| Crystal | Symmetry | Theory | Remark | Result |
|---|---|---|---|---|
| Y2IrGe2 | P4/mbm | DFT-r2SCAN | elastically unstable | density 8.67 g/cm³ |
| SbBr | P21/m | r2SCAN+rVV10 | - | density 5.06 g/cm³; energy above competing phases 44 meV/atom; cohesive energy 2.54 eV/atom |